First-principles data

formula & symmetry & method & result \\
\hline
Cu$_2$ThSi$_2$ & I4/mmm, no. 139 & r²SCAN & λ$_{ep}$ 0.30; Σλ_ν/λ for the three lowest phonon branches (ν = 1–3) 35 %; T$_c$ 0.00 K; anisotropic T$_c$ 0.00 K; phonon-enhanced Sommerfeld coefficient 4.1 mJ/(K² mol of formula units); spin-summed density of states at the Fermi energy 0.27 per eV per atom \\
IrSrP & P2$_1$3, no. 198 & r²SCAN & λ$_{ep}$ 0.25; Σλ_ν/λ for the three lowest phonon branches (ν = 1–3) 15 %; T$_c$ 0.00 K; anisotropic T$_c$ 0.00 K; phonon-enhanced Sommerfeld coefficient 1.8 mJ/(K² mol of formula units); spin-summed density of states at the Fermi energy 0.21 per eV per atom \\
Au$_5$Sr & P6/mmm, no. 191 & PBEsol+SOC & λ$_{ep}$ 0.35; Σλ_ν/λ for the three lowest phonon branches (ν = 1–3) 39 %; T$_c$ 0.00 K; anisotropic T$_c$ 0.00 K; phonon-enhanced Sommerfeld coefficient 6.4 mJ/(K² mol of formula units); spin-summed density of states at the Fermi energy 0.33 per eV per atom \\
B2 MgLa & - & r²SCAN & λ$_{ep}$ 0.62; Σλ_ν/λ for the three lowest phonon branches (ν = 1–3) 74 %; T$_c$ 1.7 K; anisotropic T$_c$ 1.8 K; Tc (McMillan) 1.9 K; critical temperature T$_c$ estimated with the Allen–Dynes equation 2.0 K \\
AlPt$_5$P & P4/mmm, no. 123 & r²SCAN & λ$_{ep}$ 0.15; Σλ_ν/λ for the three lowest phonon branches (ν = 1–3) 39 %; T$_c$ 0.00 K; anisotropic T$_c$ 0.00 K; phonon-enhanced Sommerfeld coefficient 2.4 mJ/(K² mol of formula units); spin-summed density of states at the Fermi energy 0.13 per eV per atom \\
LaZn3Ge & Cmcm & r²SCAN & λ$_{ep}$ 0.38; Σλ_ν/λ for the three lowest phonon branches (ν = 1–3) 26 %; T$_c$ 0.14 K; anisotropic T$_c$ 0.15 K; Tc (McMillan) 0.17 K; critical temperature T$_c$ estimated with the Allen–Dynes equation 0.17 K \\
Zr2Pd2CuAgIn2 & P-4m2 & r²SCAN & λ$_{ep}$ 0.36; Σλ_ν/λ for the three lowest phonon branches (ν = 1–3) 34 %; T$_c$ 0.00 K; anisotropic T$_c$ 0.00 K; phonon-enhanced Sommerfeld coefficient 9.1 mJ/(K² mol of formula units); spin-summed density of states at the Fermi energy 0.36 per eV per atom \\
Cu$_8$Rh & I4/mmm, no. 139 & r²SCAN & λ$_{ep}$ 0.13; Σλ_ν/λ for the three lowest phonon branches (ν = 1–3) 25 %; T$_c$ 0.00 K; anisotropic T$_c$ 0.00 K; phonon-enhanced Sommerfeld coefficient 9.4 mJ/(K² mol of formula units); spin-summed density of states at the Fermi energy 0.39 per eV per atom \\
HfCuSiAs & P4/nmm & r²SCAN & λ$_{ep}$ 0.19; Σλ_ν/λ for the three lowest phonon branches (ν = 1–3) 11 %; T$_c$ 0.00 K; anisotropic T$_c$ 0.00 K; phonon-enhanced Sommerfeld coefficient 1.6 mJ/(K² mol of formula units); spin-summed density of states at the Fermi energy 0.15 per eV per atom \\